DFT results

* BaBi2Te4 (space group R-3m): rev-vdW-DF2 volume of the conventional unit cell (hexagonal axes, 21 atoms) 780.8 Å³
* ScTaV2O6 (space group R3): r2SCAN+U volume of the conventional unit cell (hexagonal axes, 30 atoms) 338.7 Å³
* potassium plumbate (space group C2/m): DFT-r2SCAN volume of the conventional unit cell 391.4 Å³, number of formula units Z 4
* B2 RuGa (space group Pm-3m): DFT-r2SCAN volume of the conventional unit cell (2 atoms) 26.95 Å³